Compound & Symmetry & Theory & Result \\
\hline
LiNbO3-type ZnGeO3 & R3c & HSE06 & volume of the unit cell (hexagonal axes) 284.8 Å³; number of atoms in the cell 30 \\
LaPd₂GaGe & P4/nmm & PBEsol & cell volume V (10 atoms) 189.7 Å³ \\
LiSb₄Se₇ & P-3m1 & r²SCAN+rVV10 & conventional cell volume (Z = 1) 305.2 Å³ \\
Ti₆ON₂ & P-31m & r²SCAN & unit cell volume (9 atoms) 110.3 Å³; volume per atom 12.26 Å³ \\